According to mBEEF, hexagonal Ti₃S (P6₃22) has a formation energy of -0.61 eV/atom.
According to HISS, monoclinic Ba₂AgAuSb₂ (Pc) (-0.5% uniaxial strain along [100]) has a computed smallest direct gap of 0.686 eV, an energy relative to the unstrained cell of 0.141 meV/atom and a uniaxial stress, positive in tension of -0.287 GPa.
At the r2SCAN+rVV10 with HSE06 band edges level, ZnSnSb₂ (101) grown on AgAlTe₂ (101), fit 2 (remark: this method missed its lab check) shows a conduction offset (film less substrate) of -1.07 eV.
At the DFT (PBEsol) level, neutral nickel on the silicon site (Ni(Si)) (site 1 of 3) in tetragonal Ca₂Pt₃NiSi₄ (P4̄m2) (30-atom cell, from the pure elements) shows a formation energy of 1.08 eV.
According to SCAN, tetragonal Hg₃Zn₄S₇ (I4̄m2) has a computed band gap of 0.96 eV.
At the r2SCAN+rVV10 level, orthorhombic La₃Te₄Br (Pnma) shows an energy above hull of 0.0 meV/atom, a cohesive energy of 4.99 eV/atom, a density of 6.46 g/cm³ and a formation energy with spin-orbit coupling of -1.960 eV/atom.
According to r2SCAN+DMFT at 600 K with a fixed double counting, paramagnetic, monoclinic Co₇Ge₃ (C2/m) has a paramagnet's gap by DMFT of 0.0 eV, a largest instantaneous local moment along one axis by DMFT of 1.61 μB and a paramagnet's largest lasting local moment along one axis by DMFT of 1.00 μB.
At the r2SCAN meta-GGA level, a cubic PaPt₅(1 1 0) slab (F4̄3m) (terminated by a half-occupied layer of Pt, with PaPt₃ beneath) shows an outer atoms move out from slab middle (Pt) of -0.35 Å.
According to r2SCAN meta-GGA, orthorhombic ordered MgGa₁.₅Al₁.₅ (Pmmm) has a shear modulus of 25.3 GPa, a Young's modulus of 67.1 GPa, a Poisson ratio of 0.33, a density of 4.05 g/cm³, a hydrostatic bulk modulus of 63.6 GPa and a universal anisotropy index of 0.21.
At the r2SCAN meta-GGA level, cubic Ba₄YNb₃O₁₂ (Im3̄m) shows an electrons per atom (filled shells, O 2p) of 5.0 and a band centre from the Fermi level (filled shells, O 2p) of -5.23 eV.
At the r2SCAN meta-GGA level, orthorhombic CaYCuAu (Amm2) shows a field gradient Vzz (Cu) of -2.97 ×10²¹ V/m², a field gradient's asymmetry (Cu) of 0.52, a quadrupole coupling size (Cu) of 15.8 MHz and a highest NQR line (Cu) of 8.24 MHz.
According to r2SCAN+rVV10, monoclinic CaYb(CN₂)I₂ (Cm) has a field gradient Vzz (C) of -4.20 ×10²¹ V/m² and a field gradient's asymmetry (C) of 0.07.
According to HSE06@PBE, a 2D sheet of GeSb₂Te₄ (-1% uniaxial strain along a shortest lattice vector) (remark: doubtful) has an electron affinity of 4.43 eV.
According to r2SCAN+rVV10 shifted to the HSE06 gap, monoclinic C₁₀H₁₄N₂NiO₆ (P2₁) has a refractive index at 589 nm (along b) of 1.59, a refractive index at 589 nm (at 12° from a) of 1.62 and a refractive index at 589 nm (at 19° from c) of 1.71.
According to r2SCAN meta-GGA, the (001) surface of SrRhGeN (P4/nmm) (ending in SrN over Ge) has an outer atoms move out from slab middle (Sr) of -0.03 Å and an outer atoms move out from slab middle (N) of 0.00 Å.
According to EAM (force field), tetragonal TiW₂Cu (P4mm) (remark: doubtful: it relaxed to a cell whose proportions differ from the given one's by over 8%) has a bulk modulus of 185 GPa.